Simulation summary

Calculations on Cu2BeSiTe4 in I-4 with PBEsol (remark: without LO-TO splitting) yield a top zone-centre optical mode of 456 cm^-1.

With r2SCAN, we obtain for AlSr2SbO6 in Fm-3m a band gap pressure coefficient of 68.7 meV/GPa, a calculated derivative of the band gap with respect to ln V of -12.2 eV, a calculated dE_g^dir/d ln V of -12.2 eV and a bulk modulus of 177 GPa.

Calculations on conduction electrons in Bi4Ba8O17 in P1 with r2SCAN with spin–orbit coupling (remark: The undoped crystal's own electrons and holes change the coefficient by 10 μV/K or more up to 10¹⁸ per cm³ at 900 K, and the second set's often at heavier doping and lower temperature too. Those values hang on the gap, and on giving electrons and holes the same relaxation time. r2SCAN usually makes a gap too narrow. HSE06 gives these bands a gap of 1.60 eV) yield a maximum S²σ/τ at room temperature of 6.6 ×10¹⁰ W/(m K² s), a maximum S²σ/τ at 600 K of 16 ×10¹⁰ W/(m K² s) and a maximum S²σ/τ at 900 K of 21 ×10¹⁰ W/(m K² s).

With r2SCAN+rVV10, we obtain for Th2YK3S6 in C2/m a mean atomic volume of 26 A^3/atom.

With r2SCAN with HSE06 band edges, we obtain for a Si-site vacancy in MgCu2SiSeS3 in Cm (growth conditions giving the lowest defect formation energy) (remark: further charges may be stable) an E_form at the VBM (q = +2) of 2.64 eV, an E_form at the VBM (q = +1) of 3.20 eV, an E_form at the VBM (q = -1) of 4.53 eV, an E_form at the VBM (q = -2) of 6.08 eV, an E_form at the VBM (q = -3) of 8.21 eV and an E_form at the VBM (q = -4) of 10.78 eV.

With r2SCAN, we obtain for Cu2Pt2Ni in C2/m a stiffness matrix element C11 of 292 GPa, a stiffness matrix element C12 of 187 GPa, a stiffness matrix element C13 of 138 GPa, a stiffness matrix element C22 of 261 GPa, a stiffness matrix element C23 of 174 GPa and a stiffness matrix element C33 of 311 GPa.

With PBEsol, we obtain for Rb2TeO2F4 in I4/m (-0.75% uniaxial strain along [100]) a mean atomic volume of 19 A^3/atom.

With r2SCAN, we obtain for HfZn2In in P4/mmm an Im ε_inter at ħω = 3 eV of 17 and an Im ε_inter at ħω = 5 eV of 14.

With r2SCAN, we obtain for scheelite-type YAsO4 in I41/a a ΔEf of -2.6 eV per atom.

With r2SCAN, we obtain for V2O5 in Fdd2 a static εr of 6. As measured, V2O5 (Pmmn) has a static permittivity of 14.

With SOGGA, we obtain for a neutral Li interstitial in CoSrSeO6 in P312 (27-atom simulation cell) a DOS within ~0.4 eV of EF of 0.376 states/eV per atom, a spin polarization around the Fermi energy of -62.00 %, a net spin magnetisation per cell of 2.001 μ_B and a largest on-site spin moment of 0.473 μ_B.

Calculations on Pd5TiSb in P4/mmm with r2SCAN yield an abs(CQ) for Sb of 17.3 MHz and a Sb NQR frequency ν_NQR (highest line) of 5.18 MHz.

Calculations on Fe3TiHfAs2 in R3m (m/n superlattice, m = 1, n = 1) with PBEsol yield a hole effective mass (harmonic mean over directions) of 0.501 mₑ.

Calculations on Ag2CoLa8 in C2/m with r2SCAN yield a max. atomic-sphere spin moment ms of 0.17 μ_B.

With r2SCAN, we obtain for the (001) surface of In3Ca7O2 in Cmmm (outermost layer Ca5O2, subsurface Ca2In3) a vacuum work function of 3.1 eV.

Calculations on ScHOSe in Cmc2_1 with rev-vdW-DF2 (remark: doubtful) yield an electron effective mass of 1.76 mₑ.

Calculations on IrZrSr2O6 in I4/m with r2SCAN yield an Ir magnetic moment of 0.46 μ_B.

With r2SCAN+rVV10, we obtain for CdI2 in R-3m an upper limit of the phonon spectrum of 150 cm^-1, an arithmetic mean of the phonon frequencies of 80 cm^-1, a first-moment Debye temperature of 153 K, a maximum phonon gap of 0 cm^-1, a ZPE of 14.8 meV atom⁻¹ and a cv at 298 K of 0.201 J/g·K. In experiments on CdI2 (CdI2 type, P-3m1), the Debye temperature is 123.7 K (298 K, from elastic constants, Hill average of single-crystal elastic constants, Brillouin scattering).

With r2SCAN, we obtain for ZnLu2O4 in C2/m a modulus of rigidity (G) of 64.0 GPa, a Young modulus of 166 GPa, a Poisson's ratio (μ) of 0.30, a calculated density of 8.57 g/cm³, a bulk modulus of 132 GPa and a universal elastic anisotropy index of 0.78.

With r2SCAN, we obtain for YNi3Zn9 in C2/m an incompressibility of 117 GPa.

Calculations on the (110) surface of Bi2Co2TaSc in Pmn2_1 (7.7 Å thick) with r2SCAN+rVV10 yield a surface EA of 3.7 eV.

Calculations on AlAuBr3Cl in P1 with r2SCAN+rVV10 shifted to the HSE06 gap yield an E_onset (direct absorption, α = 1/μm) of 4.43 eV, a calculated absorption edge offset above Eg of 0.92 eV, an E_onset (direct absorption, α = 10/μm) of 5.30 eV, an α_dir(589 nm) of 0.00 per μm and a theoretical maximum power conversion efficiency of a 0.5 μm thick solar cell from direct absorption of 0.0 %.

With BLYP, we obtain for wurtzite MnS (P = 2 GPa) (remark: not the ground state) a magnetic moment per atom of 2.5 μB per atom.

Calculations on non-crystalline AlHfTiOx (Al:Hf:Ti = 65:19:16) with r2SCAN+rVV10 (remark: a learned potential made the glass; this method failed its lab check; its conductivities tend to be low) yield an Allen–Feldman (AF) thermal conductivity at room temperature of 1.16 W/m·K and a thermal diffusivity at room temperature of 0.456 mm²/s.